Crystal; Space group; Theory; Total magnetic moment per formula unit [μB]
Nb4Fe5Sb4; P-43m, #215; r2SCAN meta-GGA; 2.06
LaHBr; R-3m, #166; r2SCAN+rVV10; 0.00
In2Te2BrCl; Pm; r2SCAN+rVV10; 0.00
Ta2CuB2; P4/mbm, #127; r2SCAN meta-GGA; 0.00
Y3SiS2; Immm, #71; r2SCAN meta-GGA; 0.00
Cu3O2; R-3m, #166; r2SCAN meta-GGA; 0.96
Nb2FeB2; P4/mbm, #127; r2SCAN meta-GGA; 0.00
MoCl4; C2/m, #12; r2SCAN+rVV10; 1.0